Simulation summary

With r2SCAN meta-GGA, we obtain for tetragonal Au2LaSr [P4/mmm] a partial DOS of Sr 4d states at E_F per eV and Sr atom of 0.71, a partial DOS of La 5d states at E_F per eV and La atom of 1.05, a partial DOS of La 4f states at E_F per eV and La atom of 0.16 and a partial DOS of Au 5d states at E_F per eV and Au atom of 0.089. Calculations on CoRh2InB [P4/mmm] with r2SCAN meta-GGA yield a real relative permittivity (n² − k²) at 633 nm of -2.5 and an optical dielectric constant (imaginary part, 633 nm) of 29. With r2SCAN with spin–orbit coupling, we obtain for conduction-band electrons in monoclinic InBiS2 [C2/c] (remark: The undoped crystal's own electrons and holes change the coefficient by 10 μV/K or more up to 10²¹ per cm³ at 300 K, up to 10²¹ at 600 K and up to 10²¹ at 900 K, and the second set's often at heavier doping and lower temperature too. Those values hang on the overlap, and on giving electrons and holes the same relaxation time. r2SCAN can close a real gap. HSE06 gives these bands no gap) a Seebeck coefficient at 600 K and a carrier concentration of 1e+18 cm⁻³ of -3 uV/K, a Seebeck coefficient at 600 K and a carrier concentration of 1e+19 cm⁻³ of -3 uV/K and a Seebeck coefficient at 600 K and a carrier concentration of 1e+20 cm⁻³ of -3 uV/K. With BEEF-vdW, we obtain for orthorhombic PtPdRuTi [Pmmm] an average volume per atom of 15.0 Å^3/atom. Calculations on monoclinic C7H5Cl2O2Re [P21/m] with r2SCAN+rVV10 yield a bulk/shear modulus ratio of 2.10, a longitudinal speed of sound of 2.62 km/s, a transverse sound velocity of 1.42 km/s, an average speed of sound of 1.58 km/s, a characteristic Debye temperature Θ of 203 K and a minimum phonon thermal conductivity of 0.56 W/m-K. With r2SCAN+U, we obtain for triclinic FeCuCsF6 [P1] an energy above the convex hull of 0.0 meV/atom and a crystallographic density D_x of 4.32 g/cm3. With HSE06 hybrid DFT, we obtain for trigonal TiScMg [P3m1] (fixed MgScZr cell) a lowest zone-centre optic mode frequency (negative when imaginary) of 87.13 cm-1. Calculations on triclinic C11H13NO3 [P-1] with r2SCAN+rVV10 yield a m_e* (DOS) of 4.7 m₀, a N_c at 300 K of 2.6e+20 cm⁻³, a ΔE to next CB of 0.04 eV, a m_h of 11 m₀, a hole density-of-states effective mass of 11 m₀ and an effective valence band density of states (300 K) of 8.6e+20 cm⁻³. With r2SCAN meta-GGA, we obtain for SrNi3Ga2 [P6/mmm] an absorption cross section per particle volume (C_abs/V) for a small sphere immersed in water, 400 to 700 nm of 25 μm²/μm³ and an absorption cross section per particle volume (C_abs/V) for a small sphere immersed in water, 700 to 1350 nm of 4.2 μm²/μm³. With r2SCAN+rVV10, we obtain for Tl2TbYS4 [P2/m] an electron effective mass perpendicular to the ab plane of 0.73 m₀, a m_e* along b of 1.2 m₀ and an effective electron mass in the a direction of 1.3 m₀. Calculations on an Au(001)/NiSi(210) (MnP structure) stack with r2SCAN+rVV10 yield a W_sep of 2.74 J m⁻², an interfacial work of adhesion (bounded above by 2γ of the metal) of 2.74 J m⁻², a Young–Dupré contact angle of 15 degrees and an interface distance d_int of 1.45 Å. With r2SCAN with spin–orbit coupling, we obtain for conduction-band electrons in cubic Zn4P6N12Se [I-43m] a maximum PF/τ at 300 K of 5.4 ×10¹⁰ W/(m K² s), a maximum PF/τ at 600 K of 17 ×10¹⁰ W/(m K² s) and a maximum PF/τ at 900 K of 30 ×10¹⁰ W/(m K² s). With r2SCAN+rVV10, we obtain for triclinic C12H16N2O4 [P-1] an average QTAIM atomic volume of C of 8.8 Å³, an average QTAIM atomic volume of H of 6.0 Å³, an average QTAIM atomic volume of O of 15.5 Å³ and an average QTAIM atomic volume of N of 10.1 Å³. With r2SCAN+rVV10, we obtain for CaIn2SnCl6 [R3] an average electron effective mass of 1.60 m₀. Calculations on a (1 1 0)-oriented A15 AuNb3 surface (terminated by half a plane of Au over Nb) with r2SCAN meta-GGA yield a half the trace of the surface stress tensor (tensile positive) of 2.0 N/m. Calculations on Ca2LaBiO6 [R-3] with SevenNet-l3i5 (machine-learned potential) yield a lowest zone-centre optic mode frequency (negative when imaginary) of 114.1 cm-1.